Au₂InTe₄ (space group I4₁/amd, #141)
functional: r²SCAN+rVV10
mean Bader basin volume (Au): 24.0 Å³
mean Bader basin volume (In): 26.4 Å³
mean Bader basin volume (Te): 35.6 Å³